CoSn(10-10) (P6/mmm) contact on AlGaAs2(001) (P-4m2) [zincblende (100)]
functional: r2SCAN+rVV10 with HSE06 band edges
remark: this method failed a lab check: a barrier's change between two metals on one substrate
electron barrier: 1.18 eV
hole barrier: 0.57 eV

P42/mnm TaO2(100) on P63mc ZnS(0001)A [4H polytype]
functional: r2SCAN+rVV10 with HSE06 band edges
remark: this method failed a lab check: a barrier's change between two metals on one substrate
electron barrier: 0.96 eV
hole barrier: 2.48 eV

TaSi2(10-10) (P6422) contact on AgInS2(110) (I-42d)
functional: r2SCAN+rVV10 with HSE06 band edges
remark: this method failed a lab check: a barrier's change between two metals on one substrate
electron barrier: 0.12 eV
hole barrier: 1.33 eV

V3B2(100) (P4/mbm) contact on BeAl2O4(100) (Pnma)
functional: r2SCAN+rVV10 with HSE06 band edges
remark: this method failed a lab check: a barrier's change between two metals on one substrate
electron barrier: 3.71 eV
hole barrier: 4.69 eV

NdCd(110) (Pm-3m) contact on Si3N4(10-10) (P31c)
functional: r2SCAN+rVV10 with HSE06 band edges
remark: this method failed a lab check: a barrier's change between two metals on one substrate; 4f levels left out
electron barrier: 4.01 eV
hole barrier: 2.14 eV

W5Si3(110) (I4/mcm) contact on BaF2(110) (Fm-3m)
functional: r2SCAN+rVV10 with HSE06 band edges
remark: this method failed a lab check: a barrier's change between two metals on one substrate
electron barrier: 2.87 eV
hole barrier: 5.96 eV

WP2(010) (Cmc21) contact on ZrS2(0001) (P-3m1)
functional: r2SCAN+rVV10 with HSE06 band edges
remark: this method failed a lab check: a barrier's change between two metals on one substrate
electron barrier: 0.244 eV
hole barrier: 1.43 eV

Cu(111) on ZrO2(−111) (baddeleyite structure)
functional: r2SCAN+rVV10 with HSE06 band edges
electron barrier: 1.63 eV
experiment: Cu on ZrO2: Schottky barrier for electrons = 3.25 eV (ALD film on (100) Si, internal photoemission)

PrMg2(110) (Fd-3m) contact on AgGaS2(101) (I-42d)
functional: r2SCAN+rVV10 with HSE06 band edges
remark: this method failed a lab check: a barrier's change between two metals on one substrate; 4f levels left out
electron barrier: 0.34 eV
hole barrier: 1.94 eV

BaAg5(0001) (P6/mmm) contact on CoCr2O4(111) (Fd-3m)
functional: r2SCAN+rVV10 with HSE06 band edges
remark: this method failed a lab check: a barrier's change between two metals on one substrate
electron barrier: 2.05 eV
hole barrier: 1.80 eV

Pm-3m Pd3Sn(100) on C2/m As2Te3(100)
functional: r2SCAN+rVV10 with HSE06 band edges
remark: this method failed a lab check: a barrier's change between two metals on one substrate
electron barrier: 0.59 eV
hole barrier: 0.07 eV

Fm-3m TiN(100) on P4/ncc Sr3SiO5(101)
functional: r2SCAN+rVV10 with HSE06 band edges
remark: this method failed a lab check: a barrier's change between two metals on one substrate
electron barrier: 1.58 eV
hole barrier: 4.03 eV